Q: What does r2SCAN give for Na3TaS4 in I-42m?
A: The volume of the conventional unit cell is 447.8 Å³ and the number of atoms in the cell is 16.

Task: estimate the r2SCAN result for primitive tetragonal YRh$_{4}$B$_{4}$.
Answer: volume of the conventional unit cell (18 atoms) 209.0 Å³

Task: estimate the r2SCAN+rVV10 result for Cs$_{2}$CaSnBr$_{6}$ in P2$_{1}$/c.
Answer: cell volume (Z = 2) 741.0 Å³

Q: What does r2SCAN give for Heusler ScAu$_{2}$Al?
A: The volume of the unit cell (16 atoms) is 281.0 Å³ and the volume per atom is 17.56 Å³.

Q: What does HSE06 give for Cu$_{2}$BeSiTe$_{4}$ in I$\bar{4}$2m?
A: The cell volume V (16 atoms) is 403.0 Å³.

Q: What does AM05 give for Ti2IrSi2 in Immm?
A: The volume of the unit cell is 145.1 Å³ and the number of atoms in the cell is 10.

Task: estimate the r2SCAN result for CaHg$_{2}$ in P6/mmm.
Answer: cell volume V (3 atoms) 75.33 Å³

Q: What does HSE06 give for RbPN2 in Fd-3m?
A: The unit cell volume is 415.3 Å³, the number of formula units Z is 8 and the volume per atom is 12.98 Å³.

Task: estimate the r2SCAN+SOC result for TaW$_{5}$Mo$_{2}$ in I4/mmm.
Answer: volume of the unit cell (Z = 2) 256.8 Å³

Q: What does r2SCAN give for Ca$_{9}$Pd in R$\bar{3}$?
A: The unit cell volume (hexagonal axes, Z = 3) is 1196 Å³.

Q: What does r2SCAN give for NaBiTe2 in R-3m?
A: The volume of the unit cell (hexagonal axes) is 396.0 Å³ and the number of formula units Z is 3.

Q: What does rev-vdW-DF2 give for Ca$_{2}$SCl$_{2}$ in P$\bar{3}$m1?
A: The cell volume V is 127.1 Å³, the number of formula units Z is 1 and the volume per atom is 25.41 Å³.

Q: What does PBEsol give for Na$_{4}$Li$_{4}$HfTiO$_{8}$ in P$\bar{1}$?
A: The conventional cell volume is 205.2 Å³ and the number of formula units Z is 1.

Task: estimate the HSE06 result for Y2ZnAl in Fm-3m.
Answer: conventional cell volume 372.7 Å³, number of formula units Z 4 and volume per atom 23.30 Å³

Q: What does HSE06 give for Zr2Ru3IrSi2Ge in Amm2?
A: The volume of the unit cell (Z = 2) is 270.9 Å³.

Task: estimate the MACE-MPA-0 (machine-learned potential) result for Cr in Pm-3n.
Answer: unit cell volume (8 atoms) 94.88 Å³